Computed values

[r2SCAN meta-GGA] InAlNSb [P3m1]: volume of the unit cell = 86.52 Å³, number of atoms in the cell = 4, volume per atom = 21.63 Å³
[r2SCAN+rVV10] AcHgN [C2/m]: volume of the unit cell = 281.3 Å³, number of atoms in the cell = 12
[DFT (PBEsol)] Hf3Si2 [P4/mbm]: volume of the unit cell = 175.6 Å³, number of formula units Z = 2
[DFT (PBEsol)] CaZn3SeTeS2 [Pmm2]: volume of the unit cell = 196.6 Å³, number of atoms in the cell = 8
[revTPSS] Nb2CAs MAX phase: volume of the unit cell (Z = 2) = 113.3 Å³, volume per atom = 14.16 Å³
[r2SCAN meta-GGA] AuAg3In [R3m]: volume of the unit cell (hexagonal axes, Z = 3) = 279.3 Å³
[GFN1-xTB (tight binding)] Si4Ge2SnC [Cm]: volume of the unit cell (16 atoms) = 335.3 Å³
[MACE-MPA-0 (machine-learned potential)] SrScSb [I4/mmm]: volume of the unit cell (Z = 4) = 362.6 Å³, volume per atom = 30.21 Å³
[DFT (PBEsol)] ordered Ta0.5Nb0.5N [Pmm2]: volume of the unit cell (4 atoms) = 42.61 Å³
[DFT (PBEsol)] SrMg2Pt [Cmcm]: volume of the unit cell (16 atoms) = 386.8 Å³
[r2SCAN meta-GGA] Zr2CTe [R3m]: volume of the unit cell (hexagonal axes) = 218.4 Å³, number of formula units Z = 3
[PET-OMAD-S (machine-learned potential)] AgCu2Sn [Pmn21]: volume of the unit cell = 122.3 Å³, number of atoms in the cell = 8